Calculated properties

1. In2O7Ti2 [C2/m, #12]: DFT (r2SCAN) net magnetic moment 0.00 μB per formula unit